{"formula": "InGa3PSb3", "sg": "P3m1, No. 156", "case": "+2% uniaxial strain parallel to [0001]", "xc": "r2SCAN meta-GGA", "lowest Γ-point phonon frequency excluding acoustic modes (imaginary reported as negative) [cm^-1]": 33.54}
{"formula": "BiAlCrO6", "sg": "P42nm, No. 102", "xc": "r2SCAN meta-GGA", "average on-site plus induced spin moment μs per Cr [Bohr magnetons]": 2}
{"formula": "NbWSe4", "sg": "P2/m", "xc": "rVV10", "average volume per atom [Å³ per atom]": 22}
{"formula": "crystalline Nb3MoN4 on top of HfO2, with 4.5 interfacial O atoms per nm²", "xc": "r2SCAN with HSE06 band edges", "remark": "a learned potential made the glass; doubtful", "p-SBH [eV]": 2.957}
{"formula": "CsAg2ReBr8", "sg": "P-1", "xc": "r2SCAN+rVV10", "size of the spin moment per rhenium atom with spin-orbit interaction included [Bohr magnetons]": 1.76, "total spin moment (SOC included) [μB per formula unit]": 2.49}
{"formula": "Ti2VTeSe4", "sg": "P63/mmc, No. 194", "xc": "r2SCAN+rVV10", "density ρ [g/cm^3]": 5.63, "energy relative to competing phases [meV/atom]": 231, "E_coh [eV per atom]": 4.45, "DOS(EF) [per eV per atom]": 0.54}
{"formula": "MgSiAsP", "sg": "Cc", "case": "at 600 K", "xc": "r2SCAN meta-GGA", "lattice thermal conductivity along the a axis [W/mK]": 8.2, "lattice thermal conductivity along the b axis [W/mK]": 7.3, "lattice part of the thermal conductivity along c [W/mK]": 7.9}
{"formula": "Ti2ZnC", "sg": "R-3m, No. 166", "xc": "r2SCAN meta-GGA", "E_form [eV per atom]": -0.6}
{"formula": "GaTeF", "sg": "Pm, No. 6", "case": "Si incorporated on the Ga sublattice (SiGa), 1b site (0.14, 0.5, 0.52), under growth conditions most favorable to the defect", "xc": "r2SCAN+rVV10 with HSE06 band edges", "remark": "further charges may be stable", "formation energy ΔEf with the Fermi level at the center of the bandgap [eV]": 2.10}
{"formula": "C2/m HgCdO2(100) on C2/c Y2SiO5(10-1)", "xc": "r2SCAN+rVV10 with HSE06 band edges", "valence band offset of HgCdO2 with respect to Y2SiO5 [eV]": 0.70, "conduction band offset of HgCdO2 with respect to Y2SiO5 [eV]": -4.00}
{"formula": "BaAgGa2Sn", "sg": "Imm2", "xc": "r2SCAN meta-GGA", "orbital-resolved DOS at EF for Ba 5d (eV⁻¹ per Ba atom)": 0.39, "orbital-resolved DOS at EF for Ag 4d (eV⁻¹ per Ag atom)": 0.065, "orbital-resolved DOS at EF for Ga 4s (eV⁻¹ per Ga atom)": 0.073, "orbital-resolved DOS at EF for Ga 4p (eV⁻¹ per Ga atom)": 0.37, "orbital-resolved DOS at EF for Sn 5s (eV⁻¹ per Sn atom)": 0.052, "orbital-resolved DOS at EF for Sn 5p (eV⁻¹ per Sn atom)": 0.41}
{"formula": "Zr3Zn2O", "sg": "P4132", "case": "(001) surface, 3.6 Å film", "xc": "HSE06 hybrid DFT", "remark": "doubtful: it includes the strain energy of another functional's geometry", "surface energy γ [J/m²]": 1.9}
{"formula": "Ti3Ru3AsP2", "sg": "P-62c, No. 190", "xc": "r2SCAN+rVV10", "density ρ [g/cm^3]": 7.73, "E_coh [eV per atom]": 6.01, "DOS(EF) [per eV per atom]": 0.838}
{"formula": "Ba2InBi3", "sg": "Pnma, No. 62", "xc": "r2SCAN+rVV10", "plasma energy ħω_p [eV]": 1.31, "rms electron group velocity at EF [×10⁵ m/s]": 3.05, "ρ0λ product [×10⁻¹⁶ Ω m²]": 98.9, "lowest plasma frequency ωp [eV]": 0.98, "plasma frequency along the direction where it is highest [eV]": 1.65, "ρ × λ (best axis) [×10⁻¹⁶ Ω m²]": 69.1}
{"formula": "Ba2LaNbO6", "sg": "C2/m, No. 12", "xc": "r2SCAN meta-GGA", "calculated bandgap [eV]": 3.6}
{"formula": "PbGe2I6", "sg": "R-3m", "xc": "r2SCAN+rVV10 shifted to the HSE06 gap", "ordinary refractive index at 589 nm": 3.01, "refractive index n in the crystallographic c direction at λ = 589 nm": 2.87}